Simulation summary

K6H2Cl3F (C2/m, monoclinic)
functional: r2SCAN+rVV10
valence-band separation E_v1 − E_v2: 0.01 eV